compound & symmetry & method & remark & result \\
\hline
alpha-Sr2V2O7 & - & DFT (r2SCAN) & - & unit cell volume 639.8 Å³; number of formula units Z 4 \\
V4AuSiC2 & P-6m2, No. 187 & hybrid DFT (HSE06) & - & conventional cell volume (8 atoms) 93.30 Å³; volume per atom 11.66 Å³ \\
Na2AgF4 & P21/c, No. 14 & DFT (r2SCAN) & - & cell volume (Z = 2) 203.6 Å³; volume per atom 14.54 Å³ \\
ZnGe2O5 & C2/c & DFT-PBEsol & - & unit cell volume 364.0 Å³; number of atoms in the cell 32 \\
Ti5NbC3N3 & P3m1, No. 156 & DFT-PBE & - & volume of the conventional unit cell (Z = 1) 120.9 Å³ \\
GaZrO4 & C2/m, No. 12 & DFT (r2SCAN) & - & cell volume V 594.7 Å³; number of formula units Z 8 \\
Ta6Mo & C2/m, No. 12 & SevenNet-0 (machine-learned potential) & - & volume of the unit cell 250.3 Å³; number of atoms in the cell 14 \\
SnSi3 & C2/m, No. 12 & DFT (LDA) & - & unit cell volume (16 atoms) 363.5 Å³ \\
K4Mg2Ni6Au & R-3m, No. 166 & DFT-PBE & - & cell volume V (hexagonal axes) 846.7 Å³; number of formula units Z 3 \\
Na2BaAg2Se3 & P4mm, No. 99 & r2SCAN+rVV10 & - & unit cell volume 198.1 Å³; number of atoms in the cell 8; volume per atom 24.76 Å³ \\
Y3WO7 & Cmcm & r2SCAN+U+rVV10 & - & cell volume V 570.2 Å³; number of formula units Z 4; volume per atom 12.96 Å³ \\
Sb2O3 & P31c & PET-OMat-S+D3(BJ) (machine-learned potential) & - & volume of the unit cell 293.7 Å³; number of formula units Z 4 \\
ZnGeCl6 & C2, No. 5 & r2SCAN+D3(BJ) & - & unit cell volume 366.7 Å³; number of formula units Z 2 \\
Li2ScTlS2Se2 & P1, No. 1 & DFT (r2SCAN) & - & unit cell volume 200.4 Å³; number of atoms in the cell 8 \\
FeGaAl & I4mm, No. 107 & DFT (r2SCAN) & - & unit cell volume 74.98 Å³; number of atoms in the cell 6; volume per atom 12.50 Å³ \\
WV2SiC4 & P3m1 & mBEEF & - & unit-cell volume 91.18 Å³; number of formula units Z 1 \\
Ta2WSi6 & C222, No. 21 & MACE-MPA-0 (machine-learned potential) & - & volume of the unit cell (Z = 2) 253.1 Å³ \\
LiPtAlGe & F-43m, No. 216 & DFT (r2SCAN) & - & unit cell volume (16 atoms) 228.6 Å³; volume per atom 14.29 Å³ \\
Zn4SSe2Te & Amm2, No. 38 & Stillinger-Weber (force field) & - & cell volume V 377.5 Å³; number of atoms in the cell 16; volume per atom 23.60 Å³ \\
Li10B14O25Cl2 & F23, No. 196 & DFT (r2SCAN) & - & unit cell volume 1769 Å³; number of formula units Z 4; volume per atom 8.670 Å³ \\
FeMgIn3 & Pm-3m, No. 221 & PET-OMat-S (machine-learned potential) & not the ground state & volume of the unit cell (Z = 1) 125.6 Å³ \\
CuAg4Ga2 & Cmmm, No. 65 & DFT (r2SCAN) & - & unit-cell volume (14 atoms) 236.0 Å³; volume per atom 16.86 Å³ \\
cubic CsGeCl3 & Pm-3m & DFT (r2SCAN) & - & unit cell volume 146.1 Å³; number of formula units Z 1 \\
NiMnSb & I-4m2, No. 119 & SevenNet-l3i5 (machine-learned potential) & not the ground state & cell volume V 102.3 Å³; number of formula units Z 2 \\